First-principles data

| Compound | Symmetry | System | Method | Remark | Result |
|---|---|---|---|---|---|
| La₃ScO | Pm3̄m | - | r²SCAN+rVV10 | - | interband ε2 at 3 eV 6.1; interband ε2 at 5 eV 3.6 |
| Y₄Ni₃Pd | Pmm2 | - | r2SCAN | - | Ni–Ni nearest-neighbor distance 2.56 Å; shortest Ni–Pd bond length 2.68 Å; shortest Y–Ni bond length 2.79 Å; shortest Y–Pd bond length 2.92 Å |
| WNi₂Pt₂ | C2/m | - | PBEsol | - | atomic volume 13.2 Å3/atom |
| CaCu₆Ga₆ | Immm | - | r2SCAN | - | elastic modulus c44 51.0 GPa; elastic modulus c55 66.7 GPa; elastic modulus c66 62.1 GPa |
| Rh2AuSn4 | R-3m | - | r2SCAN | - | interband ε2 at 3 eV 14; interband ε2 at 5 eV 7.4 |
| MnRuSi2 | Pmma | - | r2SCAN | - | electronic DOS at the Fermi energy 0.41 per eV per atom |
| Ba₅Ru₂O₉Br₂ | P6₃/mmc | - | r2SCAN | - | F_vib including zero-point energy at 50 K 46 meV per atom; F_vib including zero-point energy at 100 K 43 meV per atom; F_vib including zero-point energy at 200 K 25 meV per atom; F_vib including zero-point energy at 298 K -1 meV per atom; F_vib including zero-point energy at 600 K -122 meV per atom; F_vib including zero-point energy at 1000 K -340 meV per atom |
| GaAl₂BAs₄ | P3m1 | - | GFN1-xTB (tight binding) | - | B0 79 GPa |
| K₄Cu₈Te₁₁ | C2/m | - | r²SCAN+rVV10 | - | N_3d(EF) of Cu in states/(eV·Cu atom) 0.055; N_5s(EF) of Te in states/(eV·Te atom) 0.009; N_5p(EF) of Te in states/(eV·Te atom) 0.15 |
| MoP₂ | C2/m | - | r2SCAN | - | Vzz at the Mo nucleus 7.15 ×10²¹ V/m²; quadrupole asymmetry parameter for molybdenum 0.42; Mo quadrupolar coupling magnitude 3.80 MHz; highest-frequency Mo NQR line 1.10 MHz |
| YV2Si2 | I4/mmm | - | r2SCAN | - | Si–Si nearest-neighbor distance 2.42 Å; shortest V–Si bond length 2.50 Å; shortest Y–Si bond length 2.99 Å |
| TaNi₂/AlGaN₂ (0001) | - | - | r²SCAN with HSE06 band edges | this method failed its lab check | Ec − EF at the interface 1.13 eV; EF − Ev at the interface 3.06 eV |
| BaAgTaS₄ | P2₁/m | - | HSE06 | - | calculated VBM–CBM gap 2.95 eV |
| BaRh₂Sn₂ | Fddd | - | r2SCAN | - | formation enthalpy -0.64 eV per atom |
| Hf₈Pd₃In | P4/mmm | - | r2SCAN | - | interstitial electron count per f.u. 0.53 |
| SrLaSn2 | Pmc21 | - | r2SCAN | - | La quadrupolar coupling magnitude 28.8 MHz; highest-frequency La NQR line 6.02 MHz |
| LaScZn2Ga2 | P-3m1 | - | r2SCAN | - | N_5d(EF) of La in states/(eV·La atom) 1.22; N_4f(EF) of La in states/(eV·La atom) 0.060; N_3d(EF) of Sc in states/(eV·Sc atom) 0.95; N_3d(EF) of Zn in states/(eV·Zn atom) 0.021; N_4s(EF) of Ga in states/(eV·Ga atom) 0.009; N_4p(EF) of Ga in states/(eV·Ga atom) 0.34 |
| Bi₂SbSe₃ | P3̄m1 | neutral vacant Sb site (Vac_Sb), 36-atom cell, chemical potentials of the pure elements | r²SCAN+D3(BJ) | - | energy of formation 2.02 eV |
| NbAs2 | P6422 | - | PET-OMat-S (machine-learned potential) | - | frequency of the lowest Γ-point optical mode (negative values denote imaginary frequencies) 102.7 cm-1 |
| Zr3Cr2Ga6 | Pmmn | - | r2SCAN | - | formation enthalpy -0.50 eV per atom |
| BeZn3Se2Te2 | Pmm2 | at 3 GPa | HISS+SOC | - | calculated VBM–CBM gap 2.67 eV |
| BaMg₇Al₅ | Imm2 | - | r2SCAN | - | unscreened free-carrier plasma energy ħω_p 4.87 eV; minimum unscreened ħω_p over polarizations 3.91 eV; lowest plasmon energy 11.80 eV; localized surface plasmon resonance quality factor −ε1/ε2 at 633 nm 1.0; solar absorptance αs (opaque) 22 %; luminous transmittance T_lum for a 10 nm thin film 17 % |
| RbY2InSe4 | P-6m2 | - | r²SCAN+rVV10 | - | me* (DOS) 2.3 m_0; effective DOS Nc (T = 300 K) 9e+19 per cm³; energy difference between the first and second conduction bands 0.15 eV; mh 0.73 m_0; effective hole mass for density of states calculations 1.4 m_0; effective DOS Nv (T = 300 K) 4.2e+19 per cm³ |
| C₁₃H₁₄Br₂Ti | C2/c | - | r²SCAN+rVV10 shifted to the HSE06 gap | - | static index of refraction (electronic only) 1.87; high-frequency dielectric constant 3.50; index of refraction n for 589 nm light 1.94; Δn(λ → ∞) 0.023; birefringence Δn at 589 nm 0.028; Abbe coefficient 13 |